1. Nb1 O7 Y3 [C222<sub>1</sub>], p-type conduction: r2SCAN + SOC thermopower at 600 K for a doping level of 1e+18 cm⁻³ 700 μV/K, thermopower at 600 K for a doping level of 1e+19 cm⁻³ 502 μV/K, thermopower at 600 K for a doping level of 1e+20 cm⁻³ 308 μV/K, thermopower at 600 K for a doping level of 1e+21 cm⁻³ 141 μV/K
2. Al2S3 [R-3c], holes: HSE06 + SOC thermopower at 600 K for a doping level of 1e+18 cm⁻³ 701 μV/K, thermopower at 600 K for a doping level of 1e+19 cm⁻³ 503 μV/K, thermopower at 600 K for a doping level of 1e+20 cm⁻³ 307 μV/K, thermopower at 600 K for a doping level of 1e+21 cm⁻³ 134 μV/K
3. iridium(III) bromide [C2/m], electrons in the conduction band: HSE06 + SOC thermopower at 600 K for a doping level of 1e+18 cm⁻³ -773 μV/K, thermopower at 600 K for a doping level of 1e+19 cm⁻³ -574 μV/K, thermopower at 600 K for a doping level of 1e+20 cm⁻³ -377 μV/K, thermopower at 600 K for a doping level of 1e+21 cm⁻³ -189 μV/K
4. Ca2Sb2O2Se3 [C2/m], holes: HSE06 + SOC thermopower at 600 K for a doping level of 1e+18 cm⁻³ 459 μV/K, thermopower at 600 K for a doping level of 1e+19 cm⁻³ 272 μV/K, thermopower at 600 K for a doping level of 1e+20 cm⁻³ 115 μV/K
5. Bi2 O2 Sr5 [P4/mmm], electrons in the conduction band: HSE06 + SOC thermopower at 600 K for a doping level of 1e+18 cm⁻³ -431 μV/K, thermopower at 600 K for a doping level of 1e+19 cm⁻³ -239 μV/K, thermopower at 600 K for a doping level of 1e+20 cm⁻³ -84 μV/K
6. Ba2 Ge1 P2 [P2<sub>1</sub>/c], electrons in the conduction band: r2SCAN + SOC (remark: The undoped crystal's own electrons and holes change the coefficient by 10 μV/K or more up to 10¹⁸ per cm³ at 600 K and up to 10¹⁹ at 900 K, and the second set's often at heavier doping and lower temperature too. Those values hang on the gap, and on giving electrons and holes the same relaxation time. r2SCAN usually makes a gap too narrow. HSE06 gives these bands a gap of 0.94 eV) thermopower at 600 K for a doping level of 1e+18 cm⁻³ -591 μV/K, thermopower at 600 K for a doping level of 1e+19 cm⁻³ -414 μV/K, thermopower at 600 K for a doping level of 1e+20 cm⁻³ -223 μV/K, thermopower at 600 K for a doping level of 1e+21 cm⁻³ -62 μV/K
7. lithium platinate [C2/m], electrons in the conduction band: r2SCAN + SOC thermopower at 600 K for a doping level of 1e+18 cm⁻³ -709 μV/K, thermopower at 600 K for a doping level of 1e+19 cm⁻³ -511 μV/K, thermopower at 600 K for a doping level of 1e+20 cm⁻³ -316 μV/K, thermopower at 600 K for a doping level of 1e+21 cm⁻³ -148 μV/K
8. ThNF [R-3m], electrons: HSE06 + SOC thermopower at 600 K for a doping level of 1e+18 cm⁻³ -687 μV/K, thermopower at 600 K for a doping level of 1e+19 cm⁻³ -489 μV/K, thermopower at 600 K for a doping level of 1e+20 cm⁻³ -291 μV/K, thermopower at 600 K for a doping level of 1e+21 cm⁻³ -100 μV/K
9. CdZnTeSe [I212121], electrons: HSE06 + SOC thermopower at 600 K for a doping level of 1e+18 cm⁻³ -315 μV/K, thermopower at 600 K for a doping level of 1e+19 cm⁻³ -140 μV/K, thermopower at 600 K for a doping level of 1e+20 cm⁻³ -44 μV/K
10. Ca1 In1 Nb1 O5 [C2/c], p-type conduction: r2SCAN + SOC thermopower at 600 K for a doping level of 1e+18 cm⁻³ 780 μV/K, thermopower at 600 K for a doping level of 1e+19 cm⁻³ 582 μV/K, thermopower at 600 K for a doping level of 1e+20 cm⁻³ 383 μV/K, thermopower at 600 K for a doping level of 1e+21 cm⁻³ 181 μV/K
11. K5 Te3 [I4/m], p-type conduction: r2SCAN + SOC (remark: The undoped crystal's own electrons and holes change the coefficient by 10 μV/K or more up to 10¹⁹ per cm³ at 300 K, up to 10²¹ at 600 K and up to 10²¹ at 900 K, and the second set's often at heavier doping and lower temperature too. Those values, of which some even have their sign reversed, hang on the gap, and on giving electrons and holes the same relaxation time. r2SCAN usually makes a gap too narrow. HSE06 gives these bands a gap of 0.75 eV; The holes are so heavy that they may hop rather than move in bands, which the calculation assumes) thermopower at 600 K for a doping level of 1e+18 cm⁻³ -304 μV/K, thermopower at 600 K for a doping level of 1e+19 cm⁻³ -313 μV/K, thermopower at 600 K for a doping level of 1e+20 cm⁻³ -176 μV/K, thermopower at 600 K for a doping level of 1e+21 cm⁻³ 136 μV/K
12. Ca(SCN)2·2H2O [Pnma], electrons: r2SCAN + SOC thermopower at 600 K for a doping level of 1e+18 cm⁻³ -755 μV/K, thermopower at 600 K for a doping level of 1e+19 cm⁻³ -557 μV/K, thermopower at 600 K for a doping level of 1e+20 cm⁻³ -360 μV/K, thermopower at 600 K for a doping level of 1e+21 cm⁻³ -173 μV/K
13. Ba1 Bi2 Ca1 Mg1 [Cmc2<sub>1</sub>], electrons in the conduction band: r2SCAN + SOC (remark: The undoped crystal's own electrons and holes change the coefficient by 10 μV/K or more up to 10¹⁸ per cm³ at 300 K, up to 10¹⁹ at 600 K and up to 10²⁰ at 900 K, and the second set's often at heavier doping and lower temperature too. Those values hang on the gap, and on giving electrons and holes the same relaxation time. r2SCAN usually makes a gap too narrow. HSE06 gives these bands a gap of 0.11 eV) thermopower at 600 K for a doping level of 1e+19 cm⁻³ -135 μV/K, thermopower at 600 K for a doping level of 1e+20 cm⁻³ -112 μV/K, thermopower at 600 K for a doping level of 1e+21 cm⁻³ -51 μV/K
14. Ag1 Al1 Hg2 S4 [I-42m], p-type conduction: HSE06 + SOC thermopower at 600 K for a doping level of 1e+18 cm⁻³ 777 μV/K, thermopower at 600 K for a doping level of 1e+19 cm⁻³ 579 μV/K, thermopower at 600 K for a doping level of 1e+20 cm⁻³ 381 μV/K, thermopower at 600 K for a doping level of 1e+21 cm⁻³ 186 μV/K
15. lead sesquioxide [R-3], p-type conduction: HSE06 + SOC thermopower at 600 K for a doping level of 1e+18 cm⁻³ 730 μV/K, thermopower at 600 K for a doping level of 1e+19 cm⁻³ 531 μV/K, thermopower at 600 K for a doping level of 1e+20 cm⁻³ 333 μV/K, thermopower at 600 K for a doping level of 1e+21 cm⁻³ 138 μV/K
16. Al2 Ca1 Te4 [P4/nbm], p-type conduction: HSE06 + SOC thermopower at 600 K for a doping level of 1e+18 cm⁻³ 613 μV/K, thermopower at 600 K for a doping level of 1e+19 cm⁻³ 415 μV/K, thermopower at 600 K for a doping level of 1e+20 cm⁻³ 222 μV/K, thermopower at 600 K for a doping level of 1e+21 cm⁻³ 74 μV/K